{"compound": "Cs2O (cesium oxide)", "space_group": "R-3m", "method": "AM05", "conventional cell volume (hexagonal axes, 9 atoms) [Å³]": 331.5}
{"compound": "BaZnSbF", "space_group": "P4/nmm", "method": "LAK", "conventional cell volume (8 atoms) [Å³]": 201.9}